First-principles data

With HSE06+SOC, we obtain for holes in cryolite-type sodium hexafluorogallate (remark: The holes are so heavy that they may hop rather than move in bands, which the calculation assumes) a thermoelectric power at room temperature and a carrier density of 1e+18 cm⁻³ of 842 μV/K, a thermoelectric power at room temperature and a carrier density of 1e+19 cm⁻³ of 644 μV/K, a thermoelectric power at room temperature and a carrier density of 1e+20 cm⁻³ of 446 μV/K and a thermoelectric power at room temperature and a carrier density of 1e+21 cm⁻³ of 247 μV/K. Calculations on holes in Li3BO3 in P21/c with HSE06+SOC yield a thermoelectric power at room temperature and a carrier density of 1e+18 cm⁻³ of 702 μV/K, a thermoelectric power at room temperature and a carrier density of 1e+19 cm⁻³ of 504 μV/K, a thermoelectric power at room temperature and a carrier density of 1e+20 cm⁻³ of 306 μV/K and a thermoelectric power at room temperature and a carrier density of 1e+21 cm⁻³ of 118 μV/K. Calculations on electrons in Bi3SbTe6 in R-3m with r2SCAN+SOC (remark: The undoped crystal's own electrons and holes change the coefficient by 10 μV/K or more up to 10¹⁹ per cm³ at 300 K, up to 10¹⁹ at 600 K and up to 10²⁰ at 900 K, and the second set's often at heavier doping and lower temperature too. Those values, of which some even have their sign reversed, hang on the gap, and on giving electrons and holes the same relaxation time. r2SCAN usually makes a gap too narrow. HSE06 gives these bands a gap of 0.12 eV) yield a thermoelectric power at room temperature and a carrier density of 1e+18 cm⁻³ of -3 μV/K, a thermoelectric power at room temperature and a carrier density of 1e+19 cm⁻³ of -192 μV/K and a thermoelectric power at room temperature and a carrier density of 1e+20 cm⁻³ of -57 μV/K. With r2SCAN+SOC, we obtain for holes in PtSnO4 in I4_1md (remark: The undoped crystal's own electrons and holes change the coefficient by 10 μV/K or more up to 10¹⁸ per cm³ at 900 K, and the second set's often at heavier doping and lower temperature too. Those values hang on the gap, and on giving electrons and holes the same relaxation time. r2SCAN usually makes a gap too narrow. HSE06 gives these bands a gap of 2.63 eV) a thermoelectric power at room temperature and a carrier density of 1e+18 cm⁻³ of 734 μV/K, a thermoelectric power at room temperature and a carrier density of 1e+19 cm⁻³ of 536 μV/K, a thermoelectric power at room temperature and a carrier density of 1e+20 cm⁻³ of 340 μV/K and a thermoelectric power at room temperature and a carrier density of 1e+21 cm⁻³ of 153 μV/K. Calculations on electrons in Li2Nb4O11 in C2/m with r2SCAN+SOC yield a thermoelectric power at room temperature and a carrier density of 1e+18 cm⁻³ of -608 μV/K, a thermoelectric power at room temperature and a carrier density of 1e+19 cm⁻³ of -410 μV/K, a thermoelectric power at room temperature and a carrier density of 1e+20 cm⁻³ of -212 μV/K and a thermoelectric power at room temperature and a carrier density of 1e+21 cm⁻³ of -46 μV/K. With HSE06+SOC, we obtain for holes in MgAlBO4 in Pnma a thermoelectric power at room temperature and a carrier density of 1e+18 cm⁻³ of 715 μV/K, a thermoelectric power at room temperature and a carrier density of 1e+19 cm⁻³ of 517 μV/K, a thermoelectric power at room temperature and a carrier density of 1e+20 cm⁻³ of 320 μV/K and a thermoelectric power at room temperature and a carrier density of 1e+21 cm⁻³ of 138 μV/K. With r2SCAN+SOC, we obtain for electrons in Ba2ZnBi2 in Ibam (remark: The undoped crystal's own electrons and holes change the coefficient by 10 μV/K or more up to 10²⁰ per cm³ at 300 K, up to 10²⁰ at 600 K and up to 10²¹ at 900 K, and the second set's often at heavier doping and lower temperature too. Those values, of which some even have their sign reversed, hang on the overlap, and on giving electrons and holes the same relaxation time. r2SCAN can close a real gap. HSE06 gives these bands no gap) a thermoelectric power at room temperature and a carrier density of 1e+18 cm⁻³ of 12 μV/K, a thermoelectric power at room temperature and a carrier density of 1e+19 cm⁻³ of 8 μV/K, a thermoelectric power at room temperature and a carrier density of 1e+20 cm⁻³ of -28 μV/K and a thermoelectric power at room temperature and a carrier density of 1e+21 cm⁻³ of -40 μV/K. Calculations on electrons in ScGeF7 in P2_1/m with r2SCAN+SOC yield a thermoelectric power at room temperature and a carrier density of 1e+18 cm⁻³ of -635 μV/K, a thermoelectric power at room temperature and a carrier density of 1e+19 cm⁻³ of -437 μV/K, a thermoelectric power at room temperature and a carrier density of 1e+20 cm⁻³ of -240 μV/K and a thermoelectric power at room temperature and a carrier density of 1e+21 cm⁻³ of -62 μV/K. With r2SCAN+SOC, we obtain for electrons in weberite strontium pyroantimonate a thermoelectric power at room temperature and a carrier density of 1e+18 cm⁻³ of -354 μV/K, a thermoelectric power at room temperature and a carrier density of 1e+19 cm⁻³ of -169 μV/K and a thermoelectric power at room temperature and a carrier density of 1e+20 cm⁻³ of -48 μV/K. With HSE06+SOC, we obtain for electrons in yttrium oxide hydroxide in P2_1/m a thermoelectric power at room temperature and a carrier density of 1e+18 cm⁻³ of -402 μV/K, a thermoelectric power at room temperature and a carrier density of 1e+19 cm⁻³ of -212 μV/K, a thermoelectric power at room temperature and a carrier density of 1e+20 cm⁻³ of -69 μV/K and a thermoelectric power at room temperature and a carrier density of 1e+21 cm⁻³ of -35 μV/K. Calculations on holes in Ba4Nb2O9 in P-3m1 with r2SCAN+SOC yield a thermoelectric power at room temperature and a carrier density of 1e+18 cm⁻³ of 690 μV/K, a thermoelectric power at room temperature and a carrier density of 1e+19 cm⁻³ of 492 μV/K, a thermoelectric power at room temperature and a carrier density of 1e+20 cm⁻³ of 301 μV/K and a thermoelectric power at room temperature and a carrier density of 1e+21 cm⁻³ of 152 μV/K. With r2SCAN+SOC, we obtain for holes in dysprosium orthoaluminate in Pnma a thermoelectric power at room temperature and a carrier density of 1e+18 cm⁻³ of 644 μV/K, a thermoelectric power at room temperature and a carrier density of 1e+19 cm⁻³ of 448 μV/K, a thermoelectric power at room temperature and a carrier density of 1e+20 cm⁻³ of 267 μV/K and a thermoelectric power at room temperature and a carrier density of 1e+21 cm⁻³ of 137 μV/K.